| Compound | Symmetry | Theory | Result |
|---|---|---|---|
| Cu1 O1 P1 U1 | P4/nmm, #129 | DFT (r2SCAN) | unit cell volume (8 atoms) 118.7 Å³ |
| S1 Sb6 Te8 | C2/m, #12 | PBE+D3(BJ) | unit cell volume 916.5 Å³; number of atoms in the cell 30 |
| D03 Mg3Y | Fm-3m, #225 | r2SCAN-L | unit cell volume 380.2 Å³; number of formula units Z 4 |
| Cs2LiAsI6 | P4/mmm | PET-MAD-S 1.6 (machine-learned potential) | unit cell volume 403.9 Å³; number of atoms in the cell 10 |
| Al2 Hg1 Mg2 Se6 | C2, #5 | DFT (r2SCAN) | unit cell volume 579.9 Å³; number of atoms in the cell 22 |
| Al1 Rh1 Zn2 | I4/mmm, #139 | DFT (r2SCAN) | unit cell volume (8 atoms) 108.5 Å³; volume per atom 13.56 Å³ |
| Co2 Ni1 Si6 | Immm, #71 | PET-OMat-S (machine-learned potential) | unit cell volume (Z = 2) 231.6 Å³ |
| RbLi2H3 | I4/mmm | DFT (r2SCAN) | unit cell volume (Z = 2) 159.0 Å³ |
| scheelite-type RbTcO4 | I41/a | DFT (PBEsol) | unit cell volume (Z = 4) 443.8 Å³ |
| ThAu2Pb | Fm-3m | DFT (PBE) | unit cell volume 387.8 Å³; number of formula units Z 4 |
| Cl6 Na1 Tl3 V1 | R-3m, #166 | r2SCAN+U+rVV10 | unit cell volume (hexagonal axes) 956.3 Å³; number of atoms in the cell 33 |
| Ti4GaB6 | Cmmm | DFT (PBEsol) | unit cell volume (Z = 2) 209.9 Å³ |